First-principles data

crystal & symmetry & functional & result \\
\hline
In2GaAs2Sb & I-4m2 & DFT (PBEsol) & volume of the conventional unit cell 339.5 Å³; number of atoms in the cell 12; volume per atom 28.29 Å³ \\
Heusler MnRh$_{2}$Ge & Fm$\bar{3}$m & r2SCAN meta-GGA & conventional cell volume (Z = 4) 220.2 Å³ \\
LaHf2Zn & P4/mmm & MS-PBEl & cell volume V 89.05 Å³; number of atoms in the cell 4 \\
Ga$_{3}$Fe & P4$_{2}$/mnm & PBE+D3 & volume of the unit cell (16 atoms) 249.6 Å³ \\
NbVSi$_{2}$ & Pmmm & DFT (PBEsol) & volume of the conventional unit cell 56.32 Å³; number of formula units Z 1; volume per atom 14.08 Å³ \\
ordered In$_{0.8}$Ga$_{0.2}$P$_{0.8}$As$_{0.2}$ & I$\bar{4}$m2 & r2SCAN+D3(BJ)-ATM & unit-cell volume (20 atoms) 496.6 Å³ \\
w-BAs & - & MS2 & volume of the conventional unit cell 54.37 Å³; number of formula units Z 2 \\
InZn$_{2}$Gd$_{2}$ & P4/mbm & HSE06 hybrid DFT & cell volume (10 atoms) 236.2 Å³ \\